tetragonal Ti3NbW2Al2 intermetallic (space group I4mm); optB88-vdW (remark: doubtful: it includes the strain energy of another functional's geometry); formation energy: -0.3 eV/atom